DFT results

compound; symmetry; theory; result
β-europium(II) orthosilicate; -; DFT-r2SCAN; distance to the next valence band of its spin 0.00 eV
RbU(PO4)2; P-3m1; r2SCAN+U; "distance to the next valence band of its spin 0.00 eV; distance to the valence top of the other spin 0.09 eV"
Na3Cr3SnS8; R-3m; DFT-r2SCAN; distance to the next valence band of its spin 0.00 eV
C20H12CuN2O4; C2/c; r2SCAN+rVV10; "distance to the next valence band of its spin 0.00 eV; distance to the valence top of the other spin 0.45 eV"
FeAs3O9; Cc; r2SCAN+U; distance to the next valence band of its spin 0.11 eV
LiBa4Np3O12; Im-3m; DFT-r2SCAN; distance to the next valence band of its spin 0.00 eV
NaAg4F7; P1; DFT-r2SCAN; distance to the next valence band of its spin 0.03 eV
CaMg6NiO8; P4/mmm; r2SCAN+U; distance to the next valence band of its spin 0.12 eV
Rb3Ac2NpS6; C2/m; r2SCAN+rVV10; distance to the next valence band of its spin 0.00 eV
lithium superoxide; Pbca; DFT-r2SCAN; distance to the next valence band of its spin 0.42 eV
RaCaFe4O8; P-31m; r2SCAN+U; distance to the next valence band of its spin 0.00 eV
Nd2Br5; P21/m; r2SCAN+rVV10; distance to the next valence band of its spin 0.00 eV
In3UI2Br6; C2/m; r2SCAN+U; distance to the next valence band of its spin 0.00 eV
Zn2MnTa2O8; C2/c; r2SCAN+U; distance to the next valence band of its spin 0.15 eV
Sr2Cu(SeO3)2Cl2; P21/c; DFT-r2SCAN; distance to the next valence band of its spin 0.00 eV
AgCoF3; R-3c; r2SCAN+U; distance to the next valence band of its spin 0.00 eV
Sc2AlVO6; R3; r2SCAN+U; distance to the next valence band of its spin 0.03 eV
Co(BC4N4)2·2H2O; C2; r2SCAN+rVV10; "distance to the next valence band of its spin 0.00 eV; distance to the valence top of the other spin 0.83 eV"
Pb2CrUO6; C2/m; r2SCAN+U; distance to the next valence band of its spin 0.06 eV
Cs2Na2NpS4; C2/m; r2SCAN+rVV10; distance to the next valence band of its spin 0.05 eV
Li4GeTcO6; C2; DFT-r2SCAN; distance to the next valence band of its spin 0.09 eV
Ni3VSb2(PO4)6; R3; r2SCAN+U; distance to the next valence band of its spin 0.27 eV
NaCmBr4; P-1; r2SCAN+rVV10; distance to the next valence band of its spin 0.00 eV
KPbFe2I8; P1; r2SCAN+U+rVV10; distance to the next valence band of its spin 0.03 eV
Cs2Ce2PaSe6; C2/m; r2SCAN+rVV10; "distance to the next valence band of its spin 1.80 eV; distance to the valence top of the other spin 0.21 eV"
InCrMo2O8; P-3m1; r2SCAN+U; distance to the next valence band of its spin 0.05 eV
La3NiGeS7; P1; DFT-r2SCAN; distance to the next valence band of its spin 0.01 eV
manganese(IV) fluoride; Pnma; r2SCAN+U+rVV10; distance to the next valence band of its spin 0.00 eV
RbPb2VCl8; P2/m; r2SCAN+U+rVV10; distance to the next valence band of its spin 0.01 eV
BaPtPuS3; Cmcm; DFT-r2SCAN; distance to the next valence band of its spin 0.00 eV
Na3MgMn2O6; P1; r2SCAN+U; distance to the next valence band of its spin 1.48 eV
Ra2LuPuO6; Fm-3m; DFT-r2SCAN; distance to the next valence band of its spin 0.01 eV